| Formula | Symmetry | System | Method | Remark | Result |
|---|---|---|---|---|---|
| In$_{x}$Al$_{1-x}$P (x = 0.375)/Zn$_{0.5625}$Mg$_{0.4375}$S$_{0.75}$Se$_{0.25}$, strained to GaAs$_{0.3125}$P$_{0.6875}$ (110) | - | - | HSE06+SOC | this method failed a lab check: barrier for electrons | CBO (Zn$_{0.5625}$Mg$_{0.4375}$S$_{0.75}$Se$_{0.25}$ relative to In$_{0.375}$Al$_{0.625}$P) 0.370 eV |
| Ba$_{2}$GaSi | Amm2 | - | r2SCAN meta-GGA | - | bulk modulus B 28 GPa |
| In2AlP2As | P3m1 | - | r2SCAN meta-GGA | - | median optical transition energy E$_{med}$ 4.531 eV |
| nickel ultraphosphate | P2$_{1}$/c | - | HSE06 hybrid DFT | - | theoretical minimum direct band gap 6.03 eV |
| La$_{3}$N$_{3}$Pd$_{2}$Si$_{2}$ | I4/mmm | - | r2SCAN meta-GGA | - | 400–700 nm absorption cross section per volume of a sphere in water in the small-particle limit 15 μm²/μm³; 700–1350 nm absorption cross section per volume of a sphere in water in the small-particle limit 16 μm²/μm³ |
| AgInS$_{4}$Si | I$\bar{4}$ | temperature: 300 K | r2SCAN meta-GGA | - | cubic anharmonic force as a percentage of the harmonic force at classical thermal displacements 18; percentage contribution of four-phonon processes to the scattering of heat-carrying phonons 22; coherences' conductivity κ$_{C}$ as a percentage of total lattice thermal conductivity 4 |
| CoMn | P3m1 | biaxial ε$_{∥}$ = +2.4%, (10$\bar{1}$0) plane | DFT (PBEsol) | doubtful | E(ε) − E(0) 15.24 meV atom⁻¹ |
| NdYbS3 | Cmcm | at 300 K | r2SCAN meta-GGA | - | κ$_{L}$ along a 4.1 W/(m·K); κ$_{ph}$ ∥ b 2.0 W/(m·K); lattice thermal conductivity along [001] 1.8 W/(m·K) |